| crystal | symmetry | method | result |
|---|---|---|---|
| Ba2NiCl6 | P2_1/c, #14 | r2SCAN+U+rVV10 | unit-cell volume 474.1 Å³; number of formula units Z 2 |
| TiAuAl | P-6m2 | r2SCAN meta-GGA | unit-cell volume (Z = 1) 49.51 Å³; volume per atom 16.50 Å³ |
| palmierite-type Ba3Nb2O8 | - | DFT (PBEsol) | unit-cell volume (hexagonal axes) 662.3 Å³; number of formula units Z 3 |
| PbGe5Si2 | Pmm2, #25 | HSE06 hybrid DFT | unit-cell volume 191.8 Å³; number of atoms in the cell 8 |
| CoAsO4 | Pnc2, #30 | r2SCAN+rVV10 | unit-cell volume 105.0 Å³; number of formula units Z 2 |
| Li5Ni | P-62m, #189 | r2SCAN meta-GGA | unit-cell volume (6 atoms) 92.94 Å³ |
| ordered Hf0.75Ti0.25C | Cmmm, #65 | MACE-MPA-0 (machine-learned potential) | unit-cell volume (16 atoms) 193.2 Å³ |
| K4BiSbO5 | Amm2, #38 | MACE-MPA-0 (machine-learned potential) | unit-cell volume (Z = 2) 509.5 Å³ |
| B2NAs | R3m, #160 | MACE-MPA-0 (machine-learned potential) | unit-cell volume (hexagonal axes) 120.1 Å³; number of atoms in the cell 12 |
| germanium selenide (GeSe) | R-3m, #166 | r2SCAN+D4 | unit-cell volume (hexagonal axes) 287.9 Å³; number of formula units Z 6 |
| LuYAl2O6 | P4/mmm | DFT-LDA | unit-cell volume 96.30 Å³; number of formula units Z 1 |
| Zr3Re4Os5 | P3m1 | r2SCAN meta-GGA | unit-cell volume 197.9 Å³; number of formula units Z 1 |
| InBiSb2O8 | I-4, #82 | CHGNet 0.3.0+D3(BJ) (machine-learned potential) | unit-cell volume 302.3 Å³; number of atoms in the cell 24 |
| calcium stannate (CaSnO3) | Pnma, #62 | r2SCAN meta-GGA | unit-cell volume (Z = 4) 247.4 Å³ |
| SrEuAg2Te2F2 | P4mm | r2SCAN meta-GGA | unit-cell volume (Z = 1) 180.1 Å³ |
| Mg6SnO7 | R-3m, #166 | MACE-MPA-0 (machine-learned potential) | unit-cell volume (hexagonal axes, 42 atoms) 443.2 Å³ |